Compound  Symmetry  Method  Result
H1 I2 N3 Sr6  P-3m1, #164  r2SCAN+rVV10  volume of the unit cell (Z = 1) 290.2 Å³; volume per atom 24.18 Å³
Ge13 Rh4 Y3  Pm-3n, #223  r2SCAN meta-GGA  unit cell volume 720.8 Å³; number of formula units Z 2
S3 Sn2 Te1  Ima2, #46  DFT (PBE)  cell volume V 645.0 Å³; number of atoms in the cell 24
Ge2 Na2 Se6 Zn1  I4/mcm, #140  rVV10  unit-cell volume 1174 Å³; number of atoms in the cell 44; volume per atom 26.69 Å³
Al2 Ga1 N3  Imm2, #44  HSEsol  unit cell volume (12 atoms) 126.6 Å³
KScZr2O6  P4/mmm  DFT (PBE)  volume of the unit cell (Z = 1) 137.6 Å³
Fe1 In2 Si1  P21, #4  r2SCAN meta-GGA  cell volume V 612.2 Å³; number of formula units Z 8; volume per atom 19.13 Å³
AgSe  C2/m  r2SCAN meta-GGA  volume of the unit cell 176.1 Å³; number of formula units Z 4
KNi2Al2Ge2SbO12  P-1  r2SCAN+U  unit cell volume (20 atoms) 260.8 Å³; volume per atom 13.04 Å³
Al3GaO6  R3  SevenNet-l3i5 (machine-learned potential)  unit cell volume (hexagonal axes) 271.9 Å³; number of atoms in the cell 30
C3 Hf2 Ta2  R-3m, #166  r2SCAN meta-GGA  cell volume (hexagonal axes) 274.1 Å³; number of atoms in the cell 21; volume per atom 13.05 Å³
C4H12Br4FeAs  F-43m  SevenNet-l3i5+D3(BJ) (machine-learned potential)  cell volume 1260 Å³; number of formula units Z 4
Mo2Ir  Fm-3m  MACE-MPA-0 (machine-learned potential)  unit cell volume (12 atoms) 214.3 Å³; volume per atom 17.86 Å³
L21 Ni2NbSn  -  PBE+D3  unit cell volume (16 atoms) 230.2 Å³
Mo3 Nb4 Ni1  Pmmm, #47  r2SCAN meta-GGA  volume of the unit cell 129.3 Å³; number of atoms in the cell 8
Ga4 Hf1 Mn2  Immm, #71  SevenNet-0 (machine-learned potential)  cell volume V (14 atoms) 219.7 Å³